Computed values

formula & space group & method & magnetic moment [μB per atom] \\
\hline
AlNbO4 & F-43m & DFT-r2SCAN & 0.00 \\
Nb2 Se1 Ti6 & P-62m & r2SCAN+rVV10 & 0.00 \\
Be1 Cu1 Se2 Tl1 & Pmc21 & r2SCAN+rVV10 & 0.00 \\
Ca3 Cl9 Sb1 & Pm-3m & r2SCAN+rVV10 & 0.00 \\
Al4 Cs1 Pt4 & I4/m & DFT-r2SCAN & 0.00 \\
KCu4S4 & I4/mmm & DFT-r2SCAN & 0.00 \\
Be1 Hf1 Ir2 & Fm-3m & DFT-r2SCAN & 0.00 \\
Th3P4-type Th3Sb4 & - & DFT-HSE06 & 0.00 \\
Cu2 La1 Li1 O4 & P42/mmc & DFT-r2SCAN & 0.00 \\
B1 RbI & - & DFT-HSE06 & 0.00 \\
Lu5 Pt2 Sn1 & I4/mcm & DFT-PBE & 0.00 \\
Ba2NiTiO5 & P4/mmm & r2SCAN+rVV10 & 0.00 \\
Cu2 Li1 & I4/mmm & DFT-r2SCAN & 0.00 \\
Ce2Ti7N11 & C2/m & DFT-PBE & 0.00 \\
ZrNi2Si2 & I4/mmm & DFT-PBE & 0.00 \\
Al1 Ni1 Pt2 & P4/mmm & DFT-PBE & 0.17 \\
Ba3 In2 O6 & I4/mmm & DFT-PBE & 0.00 \\
O6 Si1 Sr2 Ti1 & Fm-3m & DFT-r2SCAN & 0.00 \\
Al4 Ga1 Li1 Zr2 & P4/mmm & DFT-PBEsol & 0.00 \\
TiCrRh2 & Fm-3m & DFT-r2SCAN & 1.02 \\
Tl2SeO3 & Cmc21 & DFT-r2SCAN & 0.00 \\
δ-TaON & - & DFT-HSE06 & 0.00 \\
BaZrB2O6 & P21 & DFT-r2SCAN & 0.00 \\
CoSb2-type RhP2 & - & DFT-r2SCAN & 0.00 \\
Si6 Ti1 Zr2 & Cmcm & DFT-r2SCAN & 0.00 \\
Cu4 Hf1 S4 & P-43m & DFT-r2SCAN & 0.00 \\
Ge3 Pt4 Zn5 & P-43m & DFT-r2SCAN & 0.00 \\
Cr2TiO5 & C2/c & r2SCAN+U & 0.00 \\
Cs2AgCrCl6 & R-3m & DFT-PBE & 0.30 \\
K2Na2BeP2 & R-3m & DFT-r2SCAN & 0.00 \\
O3 Ti2 & C2/m & DFT-PBEsol & 0.00 \\
ScO(OH)·H2O & P21 & r2SCAN+D4 & 0.00 \\